DFT results

According to r²SCAN, interstitial palladium (Pd_i) diffusion in diamond-cubic C (net charge 0) has a three-dimensional diffusion barrier of 4.06 eV.
At the r²SCAN level, interstitial indium (In_i) diffusion in zincblende SZn (triply positive) (remark: In r2SCAN a form with the displaced host atom further from the guest, or the host further rearranged, lies up to 0.3 eV below the lowest compact form) shows a three-dimensional migration energy of 1.56 eV.
According to HSE, Na migration by the interstitial mechanism in YOF (rhombohedral, charge +1) (remark: this method missed its lab check) has an E_mig (within the (0 0 1) plane) of 3.30 eV.
At the HSE level, zinc-vacancy-assisted migration of zinc-site sodium in zincblende TeZn (triply negative) (remark: The guest and the vacancy have formal charges of one sign, so they may repel, and be kept together only by the definition; In r2SCAN a form with the empty site further from the guest, or the host further rearranged, lies up to 0.2 eV below the lowest compact form) shows a three-dimensional migration energy of 1.23 eV.
At the HSE level, interstitial arsenic (As_i) diffusion in 4H-CSi (singly positive, unpaired electrons: 2) (remark: If the spin changes on the way, to 0 unpaired electrons, the barrier in HSE06 could be as low as 3.06 eV; this method missed its lab check) shows an E_mig (within the (0 0 1) plane) of 3.19 eV.
At the r²SCAN level, nitrogen-vacancy-assisted migration of nitrogen-site phosphorus in wurtzite GaN (singly positive) (remark: this method missed its lab check) shows a three-dimensional diffusion barrier of 4.38 eV.
At the HSE level, indium-vacancy-assisted migration of indium-site scandium in zincblende InP (triply negative) (remark: this method missed its lab check) shows a three-dimensional diffusion barrier of 1.68 eV.
According to HSE, aluminum-vacancy-assisted migration of aluminum-site silicon in zincblende AlAs (doubly negative) (remark: this method missed its lab check) has a three-dimensional diffusion barrier of 2.45 eV.
At the r²SCAN level, interstitial aluminum (Al_i) diffusion in α-quartz O2Si (singly positive) shows a migration energy along [0 0 1] of 1.41 eV and an upper bound on the 3D migration barrier of 2.42 eV.